Calculated properties

According to DFT-HSE06, BaLaSbSe (P4/mmm) has a calculated band gap of 0.31 eV.

At the DFT-r2SCAN level, Na3PSe3S (R3c) shows a field gradient Vzz (Se) of 48.0 ×10²¹ V/m², a field gradient's asymmetry (Se) of 0.05, a field gradient Vzz (S) of 20.1 ×10²¹ V/m², a field gradient's asymmetry (S) of 0.00, a quadrupole coupling size (S) of 33.7 MHz and a highest NQR line (S) of 16.8 MHz.

At the optPBE-vdW level, Al3 As1 In1 P2 Sb1 (Cm, no. 8) (+2% biaxial strain in the (100) plane) shows a calculated smallest direct gap of 0.733 eV.

According to DFT-r2SCAN, interstitial H next to interstitial H in rutile SnO2 (P42/mnm) has a binding energy (positive if they attract) (H_i(+1) + H_i(+1) → H_i–H_i(+2)) of -0.30 eV.

According to DFT-r2SCAN, Ca2 Cl3 O2 (C2/m, no. 12) (-3% uniaxial strain along [100]) has a density of states within about 0.2 eV of the Fermi level of 0.646 states/eV per atom.

According to DFT-r2SCAN, calcium indate (CaIn2O4) (Pnma, no. 62) has a hole mass (along c) of 3.0 m_e, a hole mass (along b) of 4.4 m_e and a hole mass (along a) of 9.2 m_e.

At the r2SCAN+SOC level, BaAu2 (P6/mmm) (remark: The undoped crystal's own electrons and holes change the coefficient by 10 μV/K or more up to 10²¹ per cm³ at 300 K, up to 10²¹ at 600 K and up to 10²¹ at 900 K, and the second set's often at heavier doping and lower temperature too. Those values, of which some even have their sign reversed, hang on the overlap, and on giving electrons and holes the same relaxation time. r2SCAN can close a real gap. HSE06 gives these bands no gap) shows a undoped Seebeck coefficient (a, 300 K) of -6 μV/K, a undoped Seebeck coefficient (a, 600 K) of -12 μV/K, a undoped Seebeck coefficient (a, 900 K) of -16 μV/K, a undoped Seebeck coefficient (c, 300 K) of -8 μV/K, a undoped Seebeck coefficient (c, 600 K) of -15 μV/K and a undoped Seebeck coefficient (c, 900 K) of -20 μV/K.

At the r2SCAN+U+rVV10 level, Cl6 Cu1 Mg2 (C2/m, no. 12) shows a formation energy of -1.66 eV per atom.

According to DFT-r2SCAN, interstitial He in N8 Ti4 Zr3 (R-3m, no. 166) (remark: in a cell of 15 atoms) has a binding energy of one added He atom of -0.82 eV and a volume that one added He atom takes up of 1.7 Å³.

At the DFT-r2SCAN level, Fe1 N1 Ni2 Zn1 (P4/mmm, no. 123) shows an electrons per atom (filled shells, N 2p) of 4.4 and a band centre from the Fermi level (filled shells, N 2p) of -6.84 eV.

According to DFT-r2SCAN, BaRh2Sn (Pmmn) has a formation energy of -0.47 eV per atom.

According to DFT-r2SCAN, S8 Ta4 V1 (P63/mmc, no. 194) has a states at Fermi level with spin-orbit coupling of 0.32 per eV per atom and a cohesive energy with spin-orbit coupling of 5.79 eV/atom.

According to DFT-r2SCAN, CaPdP2O7 (Imma) has a distance to the next valence band of 1.13 eV.

At the DFT-r2SCAN level, C3 S1 Y6 (P21/m, no. 11) shows a volume of 21.2 Å³ per atom.

At the SOGGA level, Au1 Ca2 Pd1 (Fm-3m, no. 225) (+1% biaxial strain in the (110) plane) shows a lowest optical phonon at the zone centre (negative if imaginary) of 51.12 cm⁻¹.

According to DFT-r2SCAN, the (001) surface plane of Au1 Ca1 Si1 (Imm2, no. 44) (Ca-terminated, with 2 Au beneath) has a work function of 2.67 eV.